Calculated properties

Calculations on tetragonal SnYLa$_{2}$ (P4/mmm, tetragonal) with r2SCAN yield an unscreened Drude plasma energy of 3.62 eV, an energy of the lowest-lying plasmon of 10.69 eV, a plasmonic quality factor −ε$_{1}$/ε$_{2}$ at 633 nm of 0.32, a solar absorptance of an opaque sample of 39 %, a light transmittance τ$_{v}$ of a 10 nm layer of 28 % and a spectral width of the indefinite-permittivity range of 0.00 eV.
Calculations on ZrZnIn2 (P4/mmm) with r2SCAN yield an unscreened Drude plasma energy of 5.27 eV, an energy of the lowest-lying plasmon of 13.20 eV, a solar absorptance of an opaque sample of 45 %, a light transmittance τ$_{v}$ of a 10 nm layer of 14 %, a spectral width of the indefinite-permittivity range of 0.00 eV and an average interband contribution to Im(ε) in the 800–2500 nm range of 12.
Calculations on cubic IrCrVSi (F$\bar{4}$3m, cubic) with r2SCAN yield an unscreened Drude plasma energy of 2.23 eV, an energy of the lowest-lying plasmon of 21.42 eV, a solar absorptance of an opaque sample of 41 %, a light transmittance τ$_{v}$ of a 10 nm layer of 10 % and an average interband contribution to Im(ε) in the 800–2500 nm range of 17.
With r2SCAN, we obtain for Ca2IrCuAl4 (Amm2) an unscreened Drude plasma energy of 4.16 eV, a smallest principal Drude plasma energy ħω_p of 3.44 eV, an energy of the lowest-lying plasmon of 14.35 eV, a plasmonic quality factor −ε$_{1}$/ε$_{2}$ at 633 nm of 0.32, a solar absorptance of an opaque sample of 40 % and a light transmittance τ$_{v}$ of a 10 nm layer of 36 %.
Calculations on bct erbium rhodium boride with r2SCAN yield an unscreened Drude plasma energy of 2.40 eV, a smallest principal Drude plasma energy ħω_p of 2.26 eV, an energy of the lowest-lying plasmon of 21.38 eV, a solar absorptance of an opaque sample of 44 %, a light transmittance τ$_{v}$ of a 10 nm layer of 21 % and a spectral width of the indefinite-permittivity range of 0.00 eV.
With r2SCAN, we obtain for CaRh4As12 (Im-3) an unscreened Drude plasma energy of 2.04 eV, an energy of the lowest-lying plasmon of 18.78 eV, a solar absorptance of an opaque sample of 54 %, a light transmittance τ$_{v}$ of a 10 nm layer of 18 % and an average interband contribution to Im(ε) in the 800–2500 nm range of 12.
Calculations on rhombohedral ScB$_{9}$N (R$\bar{3}$m, rhombohedral) with r2SCAN yield an unscreened Drude plasma energy of 2.20 eV, a smallest principal Drude plasma energy ħω_p of 1.80 eV, a solar absorptance of an opaque sample of 69 %, a light transmittance τ$_{v}$ of a 10 nm layer of 71 %, a spectral width of the indefinite-permittivity range of 0.00 eV and an average interband contribution to Im(ε) in the 800–2500 nm range of 11.
With r2SCAN, we obtain for trigonal Ga$_{2}$Pd$_{3}$Hf (P$\bar{3}$m1, trigonal) an unscreened Drude plasma energy of 4.46 eV, a smallest principal Drude plasma energy ħω_p of 3.35 eV, an energy of the lowest-lying plasmon of 13.89 eV, a plasmonic quality factor −ε$_{1}$/ε$_{2}$ at 633 nm of 0.13, a solar absorptance of an opaque sample of 43 % and a light transmittance τ$_{v}$ of a 10 nm layer of 35 %.
Calculations on orthorhombic Cu$_{11}$Ba$_{3}$ (Immm, orthorhombic) with r2SCAN yield an unscreened Drude plasma energy of 3.84 eV, a smallest principal Drude plasma energy ħω_p of 2.55 eV, an energy of the lowest-lying plasmon of 7.21 eV, a plasmonic quality factor −ε$_{1}$/ε$_{2}$ at 633 nm of 0.49, a solar absorptance of an opaque sample of 38 % and a light transmittance τ$_{v}$ of a 10 nm layer of 36 %.
Calculations on orthorhombic Pd$_{4}$Y$_{3}$Ge$_{4}$ (Immm, orthorhombic) with r2SCAN yield an unscreened Drude plasma energy of 3.03 eV, a smallest principal Drude plasma energy ħω_p of 2.69 eV, an energy of the lowest-lying plasmon of 15.16 eV, a solar absorptance of an opaque sample of 52 %, a light transmittance τ$_{v}$ of a 10 nm layer of 28 % and a spectral width of the indefinite-permittivity range of 0.00 eV.
With r2SCAN, we obtain for La3Mg3Ni2 (C2/m) an unscreened Drude plasma energy of 2.70 eV, a smallest principal Drude plasma energy ħω_p of 2.39 eV, an energy of the lowest-lying plasmon of 10.87 eV, a plasmonic quality factor −ε$_{1}$/ε$_{2}$ at 633 nm of 0.18, a solar absorptance of an opaque sample of 41 % and a light transmittance τ$_{v}$ of a 10 nm layer of 28 %.
With r2SCAN, we obtain for orthorhombic Au$_{2}$Pt$_{2}$Sr$_{3}$Ge$_{4}$ (Immm, orthorhombic) an unscreened Drude plasma energy of 3.91 eV, a smallest principal Drude plasma energy ħω_p of 2.05 eV, an energy of the lowest-lying plasmon of 12.82 eV, a plasmonic quality factor −ε$_{1}$/ε$_{2}$ at 633 nm of 0.42, a solar absorptance of an opaque sample of 45 % and a light transmittance τ$_{v}$ of a 10 nm layer of 41 %.
With r2SCAN, we obtain for tetragonal AlInPd$_{2}$Ni$_{2}$Ti$_{2}$ (P$\bar{4}$m2, tetragonal) an unscreened Drude plasma energy of 3.73 eV, a smallest principal Drude plasma energy ħω_p of 3.62 eV, an energy of the lowest-lying plasmon of 14.11 eV, a solar absorptance of an opaque sample of 46 %, a light transmittance τ$_{v}$ of a 10 nm layer of 25 % and a spectral width of the indefinite-permittivity range of 0.00 eV.
Calculations on rhombohedral AgPtPd$_{2}$Sc$_{4}$ (R$\bar{3}$m, rhombohedral) with r2SCAN yield an unscreened Drude plasma energy of 4.79 eV, an energy of the lowest-lying plasmon of 11.66 eV, a plasmonic quality factor −ε$_{1}$/ε$_{2}$ at 633 nm of 0.89, a solar absorptance of an opaque sample of 38 %, a light transmittance τ$_{v}$ of a 10 nm layer of 60 % and a spectral width of the indefinite-permittivity range of 0.00 eV.
Calculations on rhombohedral Zn$_{8}$CuMg$_{3}$ (R3m, rhombohedral) with r2SCAN yield an unscreened Drude plasma energy of 5.98 eV, an energy of the lowest-lying plasmon of 12.26 eV, a plasmonic quality factor −ε$_{1}$/ε$_{2}$ at 633 nm of 0.51, a solar absorptance of an opaque sample of 25 %, a light transmittance τ$_{v}$ of a 10 nm layer of 10 % and a spectral width of the indefinite-permittivity range of 0.00 eV.
With r2SCAN, we obtain for tetragonal AgPdIrLa$_{2}$ (P4/nmm, tetragonal) an unscreened Drude plasma energy of 3.78 eV, a smallest principal Drude plasma energy ħω_p of 2.56 eV, an energy of the lowest-lying plasmon of 10.74 eV, a solar absorptance of an opaque sample of 46 %, a light transmittance τ$_{v}$ of a 10 nm layer of 25 % and a spectral width of the indefinite-permittivity range of 0.00 eV.